Calculated properties

Task: estimate the PET-OMat-S (machine-learned potential) result for NiAu2CuSn2 [Immm].
Answer: lowest optical phonon at the zone centre (negative if imaginary) 47.52 cm⁻¹

Q: What does r2SCAN meta-GGA give for TiNbAu [P4/nmm] (+2.4% uniaxial strain along [100], other dimensions held)?
A: The lowest optical phonon at the zone centre (negative if imaginary) is 77.72 cm⁻¹.